Computed values

crystal; space group; system; method; result
As₃CuHfLa; P2₁/m; -; DFT (r2SCAN); "field gradient Vzz (La) 5.01 ×10²¹ V/m²; field gradient's asymmetry (La) 0.98; quadrupole coupling size (La) 25.0 MHz; highest NQR line (La) 4.79 MHz; field gradient Vzz (Hf) -4.73 ×10²¹ V/m²; field gradient's asymmetry (Hf) 0.15"
Au₅CaIn₂; Immm; -; DFT (r2SCAN); "unscreened plasma energy of free electrons 5.56 eV; least unscreened plasma energy over polarisations 5.04 eV; lowest plasmon 8.84 eV; plasmonic quality −ε1/ε2 at 633 nm 1.1; sunlight absorbed by an opaque piece 26 %; daylight through a 10 nm film 28 %"
AuO₂Rb₅Se; P4/mmm; -; r²SCAN+rVV10; "energy above hull 1 meV/atom; cohesive energy 3.00 eV/atom; density 4.29 g/cm³; formation energy with spin-orbit coupling -1.183 eV/atom"
BiPdSnO6; P-31c; -; DFT (r2SCAN); "permittivity at 633 nm (ε1) 6.2; permittivity at 633 nm (ε2) 4.9"
(100)-oriented Cl₅PuRb₂ surface; Pnma; outermost layer Cl, subsurface Cl and 2 Rb; r²SCAN+rVV10; moment within spheres of topmost atoms (Pu) 4.70 μB
BBeTi; P6₃/mmc; spin-orbit: if heavy; phonons alone in r²SCAN, at 300 K; "phonon-limited resistivity at 300 K 14.04 μΩ cm; mean free path of electrons at 300 K in r2SCAN, with any correction for spin-orbit coupling 6.7 nm"
KSb2; C2/m; -; r²SCAN+rVV10; "energy above hull 0.0 meV/atom; cohesive energy 2.56 eV/atom; density 4.46 g/cm³; formation energy with spin-orbit coupling -0.390 eV/atom"
Ga₂La₄Si₅; P2/m; -; DFT (r2SCAN); "states at the Fermi level per eV per atom of its element (La 5d) 0.51; states at the Fermi level per eV per atom of its element (La 4f) 0.063; states at the Fermi level per eV per atom of its element (Ga 4s) 0.009; states at the Fermi level per eV per atom of its element (Ga 4p) 0.16; states at the Fermi level per eV per atom of its element (Si 3p) 0.16"